Q: What does r2SCAN give for tetragonal Fe-Rh-Al compound Fe8Rh3Al [P4mm, no. 99]?
A: The conventional cell volume is 150.7 Å³, the number of formula units Z is 1 and the volume per atom is 12.56 Å³.

Q: What does PBEsol give for MnP-type FeAs [Pnma]?
A: The conventional cell volume (8 atoms) is 103.3 Å³ and the volume per atom is 12.92 Å³.